DFT results

Calculations on In11Ni6Tm5 (space group Cmmm, No. 65) with DFT (PBE) yield a unit cell volume (Z = 2) of 898.0 Å³.

With r2SCAN meta-GGA, we obtain for CoNi (space group P63/mmc) a unit cell volume (Z = 2) of 42.32 Å³ and a volume per atom of 10.58 Å³.

With r2SCAN meta-GGA, we obtain for ZrMoC2 (space group R3m) a unit cell volume (hexagonal axes, Z = 3) of 140.0 Å³.

Calculations on AlSnS2 (space group I4/mcm) with AM05 yield a unit cell volume (16 atoms) of 373.0 Å³.

With PET-OMAD-S (machine-learned potential), we obtain for LaPtGaN (space group P4/nmm) a unit cell volume of 139.4 Å³ and a number of formula units Z of 2.

With DFT-LDA, we obtain for HgCaF4 (space group P4/mmm, No. 123) a unit cell volume (Z = 1) of 78.85 Å³.

With r2SCAN+D3(BJ), we obtain for CuSr2O2Br2 (space group I4/mmm, No. 139) a unit cell volume of 272.4 Å³ and a number of formula units Z of 2.

Calculations on Be2Hg3S5 (space group R3m, No. 160) with HSE06 hybrid DFT yield a unit cell volume (hexagonal axes) of 629.2 Å³, a number of atoms in the cell of 30 and a volume per atom of 20.97 Å³.

Calculations on Be2LiBO4 (space group Pc, No. 7) with r2SCANh yield a unit cell volume (Z = 2) of 110.9 Å³.

Calculations on Ir6Zn3Al2Ga (space group Cmmm) with SevenNet-0 (machine-learned potential) yield a unit cell volume of 339.6 Å³, a number of atoms in the cell of 24 and a volume per atom of 14.15 Å³.

Calculations on GeCO4 (space group P1, No. 1) with DFT (PBEsol) yield a unit cell volume of 149.3 Å³ and a number of atoms in the cell of 12.

With rev-vdW-DF2, we obtain for hexagonal close-packed ruthenium metal a unit cell volume of 27.53 Å³, a number of atoms in the cell of 2 and a volume per atom of 13.76 Å³.